Formula; Space group; Functional; Calculated Eg (direct) [eV]; Harmonic mean of the directional hole effective masses [m0]
sodium gallium sulfide (NaGaS2); I-42d; MN12-SX; 3.712; 0.672